DFT results

DFT-PBE run on LaPt (Cmcm) finished: unit cell volume (8 atoms) = 203.0 Å³
r2SCAN+rVV10 run on tetragonal Al1 Te1 Y1 (P4/nmm, #129) finished: unit cell volume (6 atoms) = 157.4 Å³
PET-OMat-S (machine-learned potential) run on Pb2CGe (Cm) finished: unit cell volume (Z = 6) = 587.7 Å³
DFT-r2SCAN run on monoclinic C2 O10 S1 Y2 (C2, #5) finished: unit cell volume (Z = 2) = 417.6 Å³, volume per atom = 13.92 Å³
CHGNet 0.3.0+D3(BJ) (machine-learned potential) run on rhombohedral Bi1 Sb1 Te3 (R3m, #160) finished: unit cell volume (hexagonal axes) = 487.3 Å³, number of formula units Z = 3
r2SCAN+rVV10 run on monoclinic C2H2BNF4 (P2_1, #4) finished: unit cell volume = 211.6 Å³, number of formula units Z = 2
DFT (LDA) run on monoclinic Cd1 Mn1 S2 (Cm, #8) finished: unit cell volume = 173.5 Å³, number of atoms in the cell = 8, volume per atom = 21.69 Å³
DFT-r2SCAN run on tetragonal Ga1 In1 Rh4 Ti1 Zn1 (I-4m2, #119) finished: unit cell volume (Z = 4) = 463.0 Å³
BEEF-vdW run on cubic Cu5 La1 (F-43m, #216) finished: unit cell volume = 388.3 Å³, number of formula units Z = 4
PET-MAD-S 1.6 (machine-learned potential) run on monoclinic Ca2 Ge3 In4 Si1 (Cm, #8) finished: unit cell volume = 501.7 Å³, number of formula units Z = 2
DFT-r2SCAN run on monoclinic Cd4 Hg1 O5 (C2/m, #12) finished: unit cell volume (20 atoms) = 269.0 Å³
DFT-r2SCAN run on trigonal As1 Co1 O6 Sr1 (P312, #149) finished: unit cell volume (9 atoms) = 111.1 Å³, volume per atom = 12.34 Å³
DFT-r2SCAN run on Cd4MgS3Se2 (Cm) finished: unit cell volume = 524.4 Å³, number of formula units Z = 2, volume per atom = 26.22 Å³
DFT-r2SCAN run on orthorhombic As3 In1 Mg3 (C222_1, #20) finished: unit cell volume = 705.9 Å³, number of formula units Z = 4
DFT-PBEsol run on orthorhombic Be1 Cu2 S4 Si1 (Amm2, #38) finished: unit cell volume (16 atoms) = 263.2 Å³, volume per atom = 16.45 Å³
PET-OMat-S+D3(BJ) (machine-learned potential) run on LuF3 (P-3m1) finished: unit cell volume = 54.46 Å³, number of formula units Z = 1